When n-type carriers in SnLaBa₂S₅ in Cmc2₁, #36 is calculated with HSE06 + SOC, the maximum S²σ/τ at 300 K is 0.019 ×10¹⁰ W/(m K² s).

When non-crystalline Si₀.₈Y₀.₁₄Mg₀.₀₆O₀.₇₄₈N₀.₇₄₈ is calculated with r²SCAN+rVV10 (remark: a learned potential made the glass), the mass per unit volume is 3.19 g/cm3.

When SnRh₅Sc₆ in Immm, #71 is calculated with r2SCAN, the cell volume per atom is 18 Å³/atom.

When ThAg₂NaCl₈ in P2/m, #10 is calculated with HSE06, the magnitude of the largest Ag magnetic moment within atomic spheres is 0.21 μB and the magnitude of the largest Cl magnetic moment within atomic spheres is 0.17 μB.

When TaNbZn6 in P4/mmm is calculated with PBEsol, the density of states N(E) averaged over approximately E_F ± 0.2 eV is 0.334 states/eV per atom, the modulus of rigidity (Hill average) is 83.66 GPa, the modulus of elasticity (Hill average) is 210.4 GPa, the c11 is 223.9 GPa, the c12 is 104.9 GPa and the c13 is 104.1 GPa.

We ran r2SCAN on Mg2NiPdAs2 in Ibam and found that its elastic stiffness C44 is 41.6 GPa, its elastic stiffness C55 is 45.3 GPa and its elastic stiffness C66 is 42.1 GPa.

When BiLa₆As₂Te₃ in C2/m, #12 is calculated with r²SCAN+rVV10, the average volume of lanthanum atoms by Bader partitioning is 24.3 Å3, the average volume of bismuth atoms by Bader partitioning is 43.8 Å3, the average volume of arsenic atoms by Bader partitioning is 36.6 Å3 and the average volume of tellurium atoms by Bader partitioning is 43.3 Å3.

When HoRbO₂ in R-3m, #166 is calculated with HSE06, the ε_inf is 3.33, the index of refraction is 1.82, the optical birefringence is 0.085, the reflectance in the transparent region below the gap is 0.085 and the α_e is 7.02 Å³ per formula unit.

When AuBa₆P₃ in P2₁/m, #11 is calculated with HSE06, the theoretical E_gap is 0.2 eV.

We ran HSE06 on Sc4Mo2Ge3C3 in C2/c and found that its theoretical E_gap is 0.0 eV.

When Hf incorporated on the Mg sublattice in ordered Mg₀.₁₂₅Zn₀.₈₇₅Se in F-43m, #216 is calculated with r²SCAN with HSE06 band edges (remark: further charges may be stable), the 300 K emission peak width (FWHM) for capture of a VBM hole by the +1 charge state is 0.28 eV.

We ran r²SCAN+rVV10 on I41/a SrWO4(001) on P31c Si3N4(10-10) and found that its interface separation energy is 1.42 J m-2, its minimum interfacial distance is 1.66 Å and its interface dipole Δ is -1.27 eV.